Calculated properties

With r²SCAN+rVV10, we obtain for tetragonal Tl₄SrV₂O₈ in I4₁/a a net moment per formula unit of 0.00 μB.
With r2SCAN, we obtain for orthorhombic TiPt₃ in Pmmn a net moment per formula unit of 0.00 μB.
Calculations on tetragonal LaTiAl₂O₆ in I4̄2m with PBE (remark: another spin order may be lower) yield a net moment per formula unit of 1.0 μB.
Calculations on HgZn7Ti8N16 in P1 with r²SCANh yield a net moment per formula unit of 0.00 μB.
Calculations on Cs2Te in Fm-3m with r²SCAN+rVV10 yield a net moment per formula unit of 0.00 μB.
Calculations on Tl-2212 (Tl-2212) with rVV10 yield a net moment per formula unit of 0.00 μB.
Calculations on rhombohedral CrMn₃Ge₄ in R3 with PBE (remark: another spin order may be lower) yield a net moment per formula unit of 7.02 μB.
With r2SCAN, we obtain for monoclinic Sc₃Se₂S₂ in C2/m a net moment per formula unit of 0.00 μB.
With r²SCAN+rVV10, we obtain for Rb2Tl8S5 in P1 a net moment per formula unit of 0.00 μB.
With HSE06, we obtain for cubic FePbF₆ in Fm3̄m (remark: another spin order may be lower) a net moment per formula unit of 4.01 μB.
With r²SCAN+rVV10, we obtain for monoclinic KNaCrCl₄ in P2₁ a net moment per formula unit of 0.00 μB.
With OFR2, we obtain for cubic VCo in Pm3̄m a net moment per formula unit of 1.94 μB.
Calculations on monoclinic Fe₂IrAu in C2/m with vdW-DF-cx (remark: another spin order may be lower) yield a net moment per formula unit of 6.57 μB.
With r²SCAN+U+rVV10, we obtain for monoclinic AgMnBr₄ in P2₁/c a net moment per formula unit of 0.00 μB.
Calculations on rhombohedral IrTe₃ in R3̄c with r2SCAN yield a net moment per formula unit of 0.00 μB.
With HSE06, we obtain for orthorhombic Cu₂ZnO₂ in C222 a net moment per formula unit of 0.00 μB.
With HSE06, we obtain for tetragonal Nd₂MnIr₄As₃ in P4̄m2 (remark: another spin order may be lower) a net moment per formula unit of 10.40 μB.
Calculations on monoclinic La₈FeIn₂ in C2/m with r2SCAN yield a net moment per formula unit of 0.00 μB.
With r2SCAN, we obtain for orthorhombic NiGeTe in Pca2₁ a net moment per formula unit of 0.00 μB.
Calculations on triclinic TiRu₃O₆ in P1̄ with r²SCAN+U yield a net moment per formula unit of 0.00 μB.
With LDA, we obtain for orthorhombic WNbIr₂Co₄ in Amm2 (remark: doubtful) a net moment per formula unit of 0.00 μB.
Calculations on orthorhombic Rb₂GeCl₄ in P2₁2₁2 with r²SCAN+rVV10 yield a net moment per formula unit of 0.00 μB.
Calculations on monoclinic AgZnF₄ in Pc with r2SCAN yield a net moment per formula unit of 0.00 μB.
With r2SCAN, we obtain for Nd3Ni4As4 in Immm (remark: 4f moments left out) a net moment per formula unit of 0.00 μB.